cubic ordered Mg0.75Zn0.25Te (P-43m, cubic) | r²SCAN+rVV10 | phonon entropy S_ph(50 K): 13.6 J/(mol K) | phonon entropy S_ph(100 K): 31.8 J/(mol K) | phonon entropy S_ph(200 K): 59.0 J/(mol K) | phonon entropy S_ph(298 K): 77.4 J/(mol K) | phonon entropy S_ph(600 K): 111.2 J/(mol K) | phonon entropy S_ph(1000 K): 136.4 J/(mol K)
cubic Hf3GeO8 (P-43m, cubic) | r2SCAN meta-GGA | lowest zone-centre optic mode frequency (negative when imaginary): 106.5 cm-1 | coefficient of linear expansion at 300 K averaged over the three principal axes: 5.765 10⁻⁶/K | Grüneisen constant γ at 300 K: 1.536 | constant-pressure heat capacity at 300 K: 220.1 J/(mol K) | entropy S at T = 298.15 K: 211.1 J/(mol K)
tetragonal MnAuZn6 (P4/mmm, tetragonal) | r2SCAN meta-GGA | hull distance: 33 meV atom⁻¹ | energy of cohesion: 2.04 eV per atom | electronic density of states at the Fermi level N(E_F): 0.25 per eV per atom | γ_bare: 4.72 mJ/(mol K²) | mass density: 9.32 g/cm³ | SOC-corrected formation energy: -0.113 eV per atom
tetragonal Ca2MgAg3Al4 (P-4m2, tetragonal) | r2SCAN meta-GGA | hull distance: 93 meV atom⁻¹ | energy of cohesion: 3.10 eV per atom | electronic density of states at the Fermi level N(E_F): 0.48 per eV per atom | γ_bare: 11.2 mJ/(mol K²) | mass density: 4.20 g/cm³
monoclinic GdCuS2 (P21/c, monoclinic) | r2SCAN meta-GGA | C_v(50 K): 29.6 J/(mol K) | C_v(100 K): 60.4 J/(mol K) | C_v(200 K): 85.6 J/(mol K) | C_v(298 K): 92.8 J/(mol K) | C_v(600 K): 98.0 J/(mol K) | C_v(1000 K): 99.2 J/(mol K)
YTiSbO6 (P312) | r2SCAN meta-GGA | C_v(50 K): 21.6 J/(mol K) | C_v(100 K): 62.1 J/(mol K) | C_v(200 K): 128.7 J/(mol K) | C_v(298 K): 167.4 J/(mol K) | C_v(600 K): 207.0 J/(mol K) | C_v(1000 K): 217.8 J/(mol K)
orthorhombic HfAlSi (Cmcm, orthorhombic) | r2SCAN meta-GGA | hull distance: 63 meV atom⁻¹ | energy of cohesion: 5.39 eV per atom | electronic density of states at the Fermi level N(E_F): 0.43 per eV per atom | γ_bare: 3.06 mJ/(mol K²) | mass density: 7.88 g/cm³ | SOC-corrected formation energy: -0.512 eV per atom
K5Hf2F13 (C2/m) | r2SCAN meta-GGA | phonon entropy S_ph(50 K): 60 J/(mol K) | phonon entropy S_ph(100 K): 182 J/(mol K) | phonon entropy S_ph(200 K): 402 J/(mol K) | phonon entropy S_ph(298 K): 566 J/(mol K) | phonon entropy S_ph(600 K): 890 J/(mol K) | phonon entropy S_ph(1000 K): 1140 J/(mol K)
tetragonal ZrTi2Au (P42/mmc, tetragonal) | r2SCAN meta-GGA | hull distance: 52 meV atom⁻¹ | energy of cohesion: 4.95 eV per atom | electronic density of states at the Fermi level N(E_F): 0.84 per eV per atom | γ_bare: 7.88 mJ/(mol K²) | mass density: 8.81 g/cm³ | SOC-corrected formation energy: -0.365 eV per atom
Ni8AlAs2 (Immm) | r2SCAN meta-GGA | hull distance: 39 meV atom⁻¹ | energy of cohesion: 4.50 eV per atom | electronic density of states at the Fermi level N(E_F): 0.48 per eV per atom | γ_bare: 12.4 mJ/(mol K²) | mass density: 8.40 g/cm³
Zr3Te (P4/mmm) | r2SCAN meta-GGA | hull distance: 100 meV atom⁻¹ | energy of cohesion: 5.31 eV per atom | electronic density of states at the Fermi level N(E_F): 0.72 per eV per atom | γ_bare: 6.76 mJ/(mol K²) | mass density: 7.39 g/cm³ | SOC-corrected formation energy: -0.472 eV per atom
tetragonal Ti2AuIn (P4/mmm, tetragonal) | r2SCAN meta-GGA | hull distance: 0.0 meV atom⁻¹ | energy of cohesion: 4.20 eV per atom | electronic density of states at the Fermi level N(E_F): 0.55 per eV per atom | γ_bare: 5.20 mJ/(mol K²) | mass density: 9.45 g/cm³ | SOC-corrected formation energy: -0.422 eV per atom
tetragonal Sc2Ru5SnB2 (P4/mbm, tetragonal) | r2SCAN meta-GGA | hull distance: 22 meV atom⁻¹ | energy of cohesion: 6.09 eV per atom | electronic density of states at the Fermi level N(E_F): 0.79 per eV per atom | γ_bare: 18.7 mJ/(mol K²) | mass density: 8.88 g/cm³ | SOC-corrected formation energy: -0.567 eV per atom
tetragonal Mg6ZnCrO8 (P4/mmm, tetragonal) | r²SCAN+U | hull distance: 108 meV atom⁻¹ | electronic density of states at the Fermi level N(E_F): 0.06 per eV per atom | γ_bare: 2.2 mJ/(mol K²) | mass density: 4.26 g/cm³
rhombohedral CoPdPt2 (R3m, rhombohedral) | r2SCAN meta-GGA | hull distance: 41 meV atom⁻¹ | energy of cohesion: 5.14 eV per atom | electronic density of states at the Fermi level N(E_F): 0.99 per eV per atom | γ_bare: 9.36 mJ/(mol K²) | mass density: 16.12 g/cm³ | SOC-corrected formation energy: -0.083 eV per atom
cubic MnIr3 (Pm-3m, cubic) | PBEsol+DMFT | coefficient of the T-linear term in the electronic heat capacity: 29.580 mJ/(mol K²)